Simulation summary

Zn3GaB6PO12 (space group R3m) was studied in r²SCAN, where its quadrupole coupling size (Ga) equals 44.7 MHz, its highest NQR line (Ga) equals 22.4 MHz, its field gradient Vzz (B) equals 0.37 ×10²¹ V/m², its field gradient's asymmetry (B) equals 0.37, its quadrupole coupling size (B) equals 0.361 MHz and its highest NQR line (B) equals 0.184 MHz.

LiAgAl2Te2Se2 (space group C2) was studied in r²SCAN, where its highest zone-centre vibration of the computed cell equals 388.8 cm⁻¹ and its energy of mixing from LiAgAl2Se4 and LiAgAl2Te4 in the I-42m structure equals 7.543 meV/atom.